DFT results

compound, theory, Rashba coefficient of the conduction edge in PBE [eV Å], share of the conduction edge's spins on one axis in PBE [%], valley splitting of the valence edge in PBE [meV]
rhombohedral perovskite CsGeBr3, PBE with spin-orbit coupling, 0.06, 50, 0.000